Computed values

rhombohedral KPO₂NH [R-3]
functional: r²SCAN
conventional cell volume (hexagonal axes): 1408 Å³
number of atoms in the cell: 108
volume per atom: 13.04 Å³

monoclinic Y₂O₂(O₂) [C2/m]
functional: HSE
unit cell volume (Z = 2): 153.7 Å³

monoclinic ordered Ge₀.₂Si₀.₈ [Cm]
functional: GGA-PBE
unit cell volume (20 atoms): 422.4 Å³

monoclinic In₃GaP₄ [Cm]
functional: GGA-PBE
unit cell volume: 400.0 Å³
number of formula units Z: 2
volume per atom: 25.00 Å³

monoclinic Li₃SbSe₃S [Cm]
functional: LDA
conventional cell volume (16 atoms): 366.5 Å³

2H-SiC [P63mc]
functional: PBE+D3(BJ)
volume of the unit cell (Z = 2): 40.95 Å³

CuMn4InSe8 [F-43m]
functional: r²SCAN
unit-cell volume: 1244 Å³
number of atoms in the cell: 56

cubic GeSi₅N₈ [F-43m]
functional: PBE+rVV10L
volume of the unit cell: 485.1 Å³
number of formula units Z: 4
volume per atom: 8.663 Å³